Calculated properties

PBEsol predicts that CoRu2Si3Ti3 [Amm2] (remark: doubtful: the cell and its end members may not have kept one structure) has a ΔH_mix relative to TiCoSi (P-62m) and TiRuSi (P-62m) of 7.547 meV per atom.